Simulation summary

[r2SCAN+rVV10] MgCdTe2 (space group Amm2): electron m* (∥ a) = 0.16 m_e, electron m* (∥ b) = 0.20 m_e, electron m* (∥ c) = 0.24 m_e